First-principles data

PBEsol, harmonic gives monoclinic HfO₂ (P2₁/c) an ω_upper/ω_lower for the first phonon band gap (PBEsol, 1 if none) of 1, a phonon zero-point energy (ZPE) with the PBEsol functional of 67.4 meV/atom, a S_vib (298 K, PBEsol) of 57.0 J/(mol K) and a ρc_v (PBEsol, harmonic, 298 K) of 2.752 MJ/(m³·K). Experiment gives HfO2 (P21/c) a standard entropy of 14.18 cal/(mol K) (monoclinic, 298 K).

PBEsol, harmonic gives BaCaBi3 (Pnna) an ω_upper/ω_lower for the first phonon band gap (PBEsol, 1 if none) of 1.22, a phonon zero-point energy (ZPE) with the PBEsol functional of 14.6 meV/atom and a S_vib (298 K, PBEsol) of 262.5 J/(mol K).